Computed values

We ran r2SCAN with HSE06 band edges on the Va_O defect in HfGeO4 (I41/a, #88) (remark: further charges may be stable) and found that its zero-phonon line for hole capture in charge state +1 is 3.15 eV, its E_rel (h⁺ capture at q = +1) is 2.31 eV, its average phonon energy for hole capture in charge state +1 is 33 meV, its lower-bound Huang-Rhys factor for capture of a hole by the defect with charge +1 is 69.5 and its classical NMP hole-capture barrier (initial charge state +1) is 0.08 eV.
When Zr2CuN (Cmcm, #63) is calculated with r2SCAN, the shear modulus G is 75.8 GPa, the elastic modulus (E) is 197 GPa, the Poisson's ratio (μ) is 0.30, the theoretical density is 7.22 g cm⁻³, the bulk modulus of elasticity is 165 GPa and the Ranganathan–Ostoja-Starzewski anisotropy index is 1.0.
We ran HSE06 on O vacancy in amorphous Zr2Al2O7 (mean over sites) (remark: this method missed its lab check; a learned potential made the glass; only 1 of 6 sites gave a value) and found that its vertical charge transition level above the VBM, charge -1 to -2 is 5.40 eV and its vertical (Franck–Condon) -1 → -2 transition level below the CBM is -0.42 eV.
We ran r2SCAN on Sr3Ca2Al9 (R-3m, #166) and found that its real dielectric function ε1(633 nm) is 0.52 and its imaginary part of the relative permittivity at 633 nm is 20.
We ran r2SCAN on Ba4Ru3O10 (Cmce, #64) and found that its net spin moment is 0.00 μB/atom.
When InP (P42/mnm, #136) is calculated with r2SCAN, the wavenumber of the lowest-lying optical phonon at the Brillouin zone centre (negative if imaginary) is 20.34 cm-1.
We ran r2SCAN on Ba2In2O5 (I-42m, #121) (remark: signs depend on the cell's orientation) and found that its frequency-doubling coefficient d14 is 8.96 pm/V.
When SrAgGa6(100) surface (P4/mmm, #123) is calculated with r2SCAN, the surface energy is 0.76 J/m2.
We ran r2SCAN+rVV10 on NaSb (P21/c, #14) and found that its DOS effective mass md* of the conduction band is 0.55 m₀, its effective DOS Nc (T = 300 K) is 1e+19 cm^-3, its spacing of the two lowest CBs is 0.41 eV, its hole effective mass is 0.81 m₀, its hole DOS effective mass is 1.8 m₀ and its valence-band effective DOS at 300 K is 5.8e+19 cm^-3.
When SnNbO4 (Cm, #8) is calculated with derived from HSE06, and from the study of self-trapping (r2SCAN, with the carrier's self-interaction removed), with any spin-orbit correction, the calculated bandgap with any SOC correction, minus the depth of the hole polaron level is 0.37 eV.
We ran r2SCAN on NaTl2AlF6 (R-3m, #166) and found that its energy offset between the first and second valence bands is 0.01 eV.
We ran HSE06 on CsMnZrS3 (Cmcm, #63) and found that its calculated bandgap Eg for a single spin orientation is 2.02 eV.
When C7H8CuN4S2 (P-1, #2) is calculated with HSE06, the calculated electronic band gap is 2.24 eV.
When the Ti_In–H_i center in bixbyite In2O3 is calculated with HSE06, the total magnetic moment in charge state +2 is 0 μ_B.
We ran MACE-MPA-0 (machine-learned potential) on BaIr2Tl5 (Immm) and found that its formation energy is 0.05 eV atom⁻¹.
When Sr4ZnCdBi4 (Cm, #8) is calculated with MACE-MPA-0 (machine-learned potential), the wavenumber of the lowest-lying optical phonon at the Brillouin zone centre (negative if imaginary) is 37.18 cm-1.